First-principles data

SevenNet-0 (machine-learned potential) run on Zn₂SeTe (R3m) finished: mean atomic volume = 26.6 Å³ per atom
the Bethe-Salpeter equation (on r2SCAN's bands) run on SmHgW2O8 (P-1) finished: S_1 exciton binding energy (BSE) = 0.635 eV, first bright exciton energy above S_1 = 0.000 meV, energy of the first non-dark singlet exciton relative to the lowest singlet = 0.000 meV, total oscillator strength of the lowest bright exciton = 1.25 per nm³, oscillator strength of the first bright exciton along its strongest polarization direction = 3.8 per nm³, exciton singlet–triplet splitting = 460.1 meV
DFT-r2SCAN run on AlMgLa₃SrO₈ (Amm2) finished: r2SCAN-calculated gap in the absence of spin-orbit effects = 3.20 eV
r2SCAN+rVV10 run on CsAg2SbSe4 (I222) finished: average net Bader charge per Cs atom = 0.79 e, average net Bader charge per Ag atom = 0.29 e, average net Bader charge per Sb atom = 1.20 e, average net Bader charge per Se atom = -0.65 e
DFT-HSE06 run on HfNa₂GeSe₄ (P2/m) finished: calculated minimum vertical gap between the valence and conduction bands = 1.05 eV, calculated band gap including spin-orbit coupling = 0.92 eV, calculated smallest same-k valence-to-conduction gap with SOC = 1.04 eV
DFT-r2SCAN run on In₅Cu₂Ca (Immm) finished: worst-axis ρ_0λ = 23.3 ×10⁻¹⁶ Ω m²
DFT-r2SCAN run on SrAs₂O₆ (P6₃/mcm) finished: electron density-of-states effective mass = 0.49 m_0, CB effective density of states at 300 K = 8.7e+18 per cm³, energy difference between the first and second conduction bands = 0.64 eV, effective mass (holes) = 5.1 m_0, density of states effective mass of holes = 14 m_0, effective valence band density of states (300 K) = 1.3e+21 per cm³
DFT-HSE06 run on TlRbI₂Br₂ (Pnna) finished: calculated minimum vertical gap between the valence and conduction bands = 2.60 eV, density ρ = 4.17 g/cm3, E_compound − E_competing phases = 5 meV atom⁻¹
r2SCAN+rVV10 run on La₆Ge₂PTe₃ (C2/m) finished: ω_p = 2.54 eV, rms electron group velocity at E_F = 5.74 ×10⁵ m/s, λ × ρ_0 = 44.7 ×10⁻¹⁶ Ω m², lowest free-carrier plasma energy = 2.18 eV, ω_p,max = 2.83 eV, ρλ along the most favorable axis = 37.5 ×10⁻¹⁶ Ω m²
DFT-r2SCAN run on AuPdSr (Imma) finished: electric field gradient V_zz at Sr = 0.33 ×10²¹ V/m², EFG asymmetry (Sr) = 0.09, unsigned quadrupole coupling constant (QCC) of Sr = 2.42 MHz, Sr NQR frequency ν_NQR (highest line) = 0.404 MHz, electric field gradient V_zz at Pd = -11.0 ×10²¹ V/m², EFG asymmetry (Pd) = 0.09
DFT-r2SCAN run on Sr2Bi2ZnTi3O12 (Pc) finished: mean atomic volume = 12.8 Å³ per atom
DFT-r2SCAN run on Ca3Er2UN6 (C2/m) finished: avg. Bader vol. (Ca) = 12.2 Å3, avg. Bader vol. (Er) = 13.3 Å3, avg. Bader vol. (U) = 15.1 Å3, avg. Bader vol. (N) = 15.9 Å3
DFT-HSE06 run on BiScB₂O₆ (R3̄), interstitial O finished: E(+/0) - E_VBM = 0.42 eV, E_CBM - E(+/0) = 4.71 eV, E(0/2-) - E_VBM = 1.48 eV, E_CBM - E(0/2-) = 3.65 eV
HSE06 + spin-orbit coupling run on rock-salt GeSe, electron carriers finished: maximum power factor per unit relaxation time (PF/τ) for Seebeck magnitudes ≥ 100 μV/K at 300 K = 9.4 ×10¹⁰ W/(m K² s), maximum power factor per unit relaxation time (PF/τ) for Seebeck magnitudes ≥ 100 μV/K at 600 K = 73 ×10¹⁰ W/(m K² s)
DFT-HSE06 run on La6RuTe5 (C2/m) finished: largest unsigned sphere-projected magnetic moment among ruthenium sites = 0.28 Bohr magnetons, largest unsigned sphere-projected magnetic moment among lanthanum sites = 0.15 Bohr magnetons
r2SCAN + spin-orbit coupling run on 3R-MoSeS (R3m) (remark: The undoped crystal's own electrons and holes change the coefficient by 10 μV/K or more up to 10¹⁸ per cm³ at 900 K, and the second set's often at heavier doping and lower temperature too. Those values hang on the gap, and on giving electrons and holes the same relaxation time. r2SCAN usually makes a gap too narrow. HSE06 gives these bands a gap of 1.33 eV) finished: intrinsic a-axis conductivity per unit relaxation time (σ_a/τ) at T = 600 K = 0.0011 ×10¹⁸ per Ω m s, intrinsic a-axis conductivity per unit relaxation time (σ_a/τ) at T = 900 K = 0.043 ×10¹⁸ per Ω m s, σ_c/τ (undoped, 600 K) = 0.00087 ×10¹⁸ per Ω m s, σ_c/τ (undoped, 900 K) = 0.033 ×10¹⁸ per Ω m s